Calculated properties

| crystal | space group | theory | magnitude of the La quadrupole coupling constant [MHz] | frequency of the uppermost La NQR line [MHz] | Vzz(Se) [×10²¹ V/m²] | Se-site field-gradient asymmetry parameter |
|---|---|---|---|---|---|---|
| NaLaSe2 | R-3m | r2SCAN+rVV10 | 16.6 | 3.55 | -0.057 | 0.00 |